r²SCAN+rVV10 run on rhombohedral Ge4 Se3 Te1 (R3m, #160) finished: isochoric heat capacity (50 K) = 92.0 J/(mol K), isochoric heat capacity (100 K) = 156.0 J/(mol K), isochoric heat capacity (200 K) = 187.2 J/(mol K), isochoric heat capacity (298 K) = 193.6 J/(mol K), isochoric heat capacity (600 K) = 198.4 J/(mol K), isochoric heat capacity (1000 K) = 199.2 J/(mol K)
r²SCAN+rVV10 run on monoclinic Cr1 Se4 Te2 W2 (Pc, #7) finished: isochoric heat capacity (50 K) = 62.1 J/(mol K), isochoric heat capacity (100 K) = 138.6 J/(mol K), isochoric heat capacity (200 K) = 195.3 J/(mol K), isochoric heat capacity (298 K) = 210.6 J/(mol K), isochoric heat capacity (600 K) = 220.5 J/(mol K), isochoric heat capacity (1000 K) = 223.2 J/(mol K)
r²SCAN+U run on Ca3Mn2O7 (Cmc21) finished: isochoric heat capacity (50 K) = 22 J/(mol K), isochoric heat capacity (100 K) = 84 J/(mol K), isochoric heat capacity (200 K) = 182 J/(mol K), isochoric heat capacity (298 K) = 232 J/(mol K), isochoric heat capacity (600 K) = 278 J/(mol K), isochoric heat capacity (1000 K) = 292 J/(mol K)
r²SCAN+rVV10 run on triclinic In2 Ni1 Se4 (P1, #1) finished: isochoric heat capacity (50 K) = 67.9 J/(mol K), isochoric heat capacity (100 K) = 121.8 J/(mol K), isochoric heat capacity (200 K) = 157.5 J/(mol K), isochoric heat capacity (298 K) = 166.6 J/(mol K), isochoric heat capacity (600 K) = 172.2 J/(mol K), isochoric heat capacity (1000 K) = 173.6 J/(mol K)
DFT-r2SCAN run on orthorhombic Ga1 Li3 O5 Si1 (Pna2₁, #33) finished: isochoric heat capacity (50 K) = 13 J/(mol K), isochoric heat capacity (100 K) = 50 J/(mol K), isochoric heat capacity (200 K) = 123 J/(mol K), isochoric heat capacity (298 K) = 169 J/(mol K), isochoric heat capacity (600 K) = 222 J/(mol K), isochoric heat capacity (1000 K) = 239 J/(mol K)
r²SCAN+U run on monoclinic Mg1 Ni2 O6 Te1 (P2₁/c, #14) finished: isochoric heat capacity (50 K) = 22 J/(mol K), isochoric heat capacity (100 K) = 70 J/(mol K), isochoric heat capacity (200 K) = 145 J/(mol K), isochoric heat capacity (298 K) = 186 J/(mol K), isochoric heat capacity (600 K) = 230 J/(mol K), isochoric heat capacity (1000 K) = 242 J/(mol K)
r²SCAN+rVV10 run on hexagonal Br9 Rb3 Rh2 (P6₃/mmc, #194) finished: isochoric heat capacity (50 K) = 182 J/(mol K), isochoric heat capacity (100 K) = 274 J/(mol K), isochoric heat capacity (200 K) = 325 J/(mol K), isochoric heat capacity (298 K) = 337 J/(mol K), isochoric heat capacity (600 K) = 346 J/(mol K), isochoric heat capacity (1000 K) = 349 J/(mol K)
DFT-r2SCAN run on TlAg2AsS4 (I222) finished: isochoric heat capacity (50 K) = 91.2 J/(mol K), isochoric heat capacity (100 K) = 134.4 J/(mol K), isochoric heat capacity (200 K) = 172.8 J/(mol K), isochoric heat capacity (298 K) = 185.6 J/(mol K), isochoric heat capacity (600 K) = 196.0 J/(mol K), isochoric heat capacity (1000 K) = 198.4 J/(mol K)
DFT-r2SCAN run on Sr2ZnO3 (Pnma) finished: isochoric heat capacity (50 K) = 24.6 J/(mol K), isochoric heat capacity (100 K) = 65.4 J/(mol K), isochoric heat capacity (200 K) = 111.0 J/(mol K), isochoric heat capacity (298 K) = 129.0 J/(mol K), isochoric heat capacity (600 K) = 144.0 J/(mol K), isochoric heat capacity (1000 K) = 147.6 J/(mol K)
DFT-r2SCAN run on Na4PbO4 (P-1) finished: isochoric heat capacity (50 K) = 38.7 J/(mol K), isochoric heat capacity (100 K) = 102.6 J/(mol K), isochoric heat capacity (200 K) = 168.3 J/(mol K), isochoric heat capacity (298 K) = 193.5 J/(mol K), isochoric heat capacity (600 K) = 216.0 J/(mol K), isochoric heat capacity (1000 K) = 221.4 J/(mol K)
DFT-r2SCAN run on cubic Ge1 Ta1 (P2₁3, #198) finished: isochoric heat capacity (50 K) = 13.8 J/(mol K), isochoric heat capacity (100 K) = 32.2 J/(mol K), isochoric heat capacity (200 K) = 44.0 J/(mol K), isochoric heat capacity (298 K) = 47.2 J/(mol K), isochoric heat capacity (600 K) = 49.2 J/(mol K), isochoric heat capacity (1000 K) = 49.6 J/(mol K)
r²SCAN+rVV10 run on orthorhombic C₄H₇ClN₂Na₂O₄S (Imma, #74) finished: isochoric heat capacity (50 K) = 59 J/(mol K), isochoric heat capacity (100 K) = 132 J/(mol K), isochoric heat capacity (200 K) = 214 J/(mol K), isochoric heat capacity (298 K) = 271 J/(mol K), isochoric heat capacity (600 K) = 374 J/(mol K), isochoric heat capacity (1000 K) = 433 J/(mol K)
DFT-r2SCAN run on orthorhombic Al4 Ga1 P5 (Imm2, #44) finished: isochoric heat capacity (50 K) = 29 J/(mol K), isochoric heat capacity (100 K) = 86 J/(mol K), isochoric heat capacity (200 K) = 170 J/(mol K), isochoric heat capacity (298 K) = 207 J/(mol K), isochoric heat capacity (600 K) = 237 J/(mol K), isochoric heat capacity (1000 K) = 245 J/(mol K)
r²SCAN+U run on MgCoPdO4 (Imma) finished: isochoric heat capacity (50 K) = 11.9 J/(mol K), isochoric heat capacity (100 K) = 42.7 J/(mol K), isochoric heat capacity (200 K) = 100.1 J/(mol K), isochoric heat capacity (298 K) = 130.9 J/(mol K), isochoric heat capacity (600 K) = 161.7 J/(mol K), isochoric heat capacity (1000 K) = 169.4 J/(mol K)
DFT-r2SCAN run on Ca2Ru3O8 (C2/m) finished: isochoric heat capacity (50 K) = 30 J/(mol K), isochoric heat capacity (100 K) = 91 J/(mol K), isochoric heat capacity (200 K) = 194 J/(mol K), isochoric heat capacity (298 K) = 248 J/(mol K), isochoric heat capacity (600 K) = 302 J/(mol K), isochoric heat capacity (1000 K) = 316 J/(mol K)
DFT-r2SCAN run on shandite-type Co₃InSnS₂ finished: isochoric heat capacity (50 K) = 39.2 J/(mol K), isochoric heat capacity (100 K) = 90.3 J/(mol K), isochoric heat capacity (200 K) = 139.3 J/(mol K), isochoric heat capacity (298 K) = 156.1 J/(mol K), isochoric heat capacity (600 K) = 169.4 J/(mol K), isochoric heat capacity (1000 K) = 172.9 J/(mol K)
DFT-r2SCAN run on cubic In1 Pd3 (Pm3̄m, #221) finished: isochoric heat capacity (50 K) = 40.4 J/(mol K), isochoric heat capacity (100 K) = 75.6 J/(mol K), isochoric heat capacity (200 K) = 92.8 J/(mol K), isochoric heat capacity (298 K) = 96.4 J/(mol K), isochoric heat capacity (600 K) = 98.8 J/(mol K), isochoric heat capacity (1000 K) = 99.6 J/(mol K)
r²SCAN+rVV10 run on AgCu2NbSe4 (P-42m) finished: isochoric heat capacity (50 K) = 68.0 J/(mol K), isochoric heat capacity (100 K) = 132.8 J/(mol K), isochoric heat capacity (200 K) = 176.8 J/(mol K), isochoric heat capacity (298 K) = 188.8 J/(mol K), isochoric heat capacity (600 K) = 196.8 J/(mol K), isochoric heat capacity (1000 K) = 198.4 J/(mol K)
DFT-r2SCAN run on monoclinic N6 Sc1 Y5 (C2/m, #12) finished: isochoric heat capacity (50 K) = 29 J/(mol K), isochoric heat capacity (100 K) = 103 J/(mol K), isochoric heat capacity (200 K) = 203 J/(mol K), isochoric heat capacity (298 K) = 246 J/(mol K), isochoric heat capacity (600 K) = 284 J/(mol K), isochoric heat capacity (1000 K) = 294 J/(mol K)
DFT-r2SCAN run on orthorhombic Mg1 O3 Sn2 (Pnma, #62) finished: isochoric heat capacity (50 K) = 26.4 J/(mol K), isochoric heat capacity (100 K) = 57.6 J/(mol K), isochoric heat capacity (200 K) = 102.0 J/(mol K), isochoric heat capacity (298 K) = 123.0 J/(mol K), isochoric heat capacity (600 K) = 142.2 J/(mol K), isochoric heat capacity (1000 K) = 147.0 J/(mol K)
DFT-r2SCAN run on cubic Hg1 Y1 (Pm3̄m, #221) finished: isochoric heat capacity (50 K) = 31.6 J/(mol K), isochoric heat capacity (100 K) = 43.4 J/(mol K), isochoric heat capacity (200 K) = 48.0 J/(mol K), isochoric heat capacity (298 K) = 49.0 J/(mol K), isochoric heat capacity (600 K) = 49.6 J/(mol K), isochoric heat capacity (1000 K) = 49.8 J/(mol K)
DFT-r2SCAN run on MoSi2-type OsAl₂ finished: isochoric heat capacity (50 K) = 8.7 J/(mol K), isochoric heat capacity (100 K) = 28.8 J/(mol K), isochoric heat capacity (200 K) = 54.0 J/(mol K), isochoric heat capacity (298 K) = 63.9 J/(mol K), isochoric heat capacity (600 K) = 71.7 J/(mol K), isochoric heat capacity (1000 K) = 73.8 J/(mol K)
r²SCAN+rVV10 run on hexagonal Rb1 Te2 Y1 (P6₃/mmc, #194) finished: isochoric heat capacity (50 K) = 54.8 J/(mol K), isochoric heat capacity (100 K) = 83.6 J/(mol K), isochoric heat capacity (200 K) = 95.2 J/(mol K), isochoric heat capacity (298 K) = 97.6 J/(mol K), isochoric heat capacity (600 K) = 99.2 J/(mol K), isochoric heat capacity (1000 K) = 99.6 J/(mol K)
DFT-r2SCAN run on trigonal Al2 Mg1 Si2 (P3̄m1, #164) finished: isochoric heat capacity (50 K) = 19.0 J/(mol K), isochoric heat capacity (100 K) = 55.5 J/(mol K), isochoric heat capacity (200 K) = 95.0 J/(mol K), isochoric heat capacity (298 K) = 109.5 J/(mol K), isochoric heat capacity (600 K) = 120.5 J/(mol K), isochoric heat capacity (1000 K) = 123.0 J/(mol K)